ZnC2O4 (zinc oxalate) (P2_1/c) / HSE06 / calculated least direct gap: 5.20 eV
AgPS (Pnma) / GW (G0W0@r2SCAN) / calculated least direct gap: 1.17 eV / quasiparticle weight at valence top: 0.75 / quasiparticle weight at conduction bottom: 0.77 / calculated band gap with spin-orbit coupling: 1.00 eV / calculated least direct gap with spin-orbit coupling: 1.17 eV
AmCl4 (P-1) / HSE06 / calculated least direct gap: 2.75 eV
Ca4BiSbO (I4mm) / GW (G0W0@r2SCAN) / calculated least direct gap: 2.33 eV / quasiparticle weight at valence top: 0.78 / quasiparticle weight at conduction bottom: 0.78 / calculated band gap with spin-orbit coupling: 1.67 eV / calculated least direct gap with spin-orbit coupling: 1.94 eV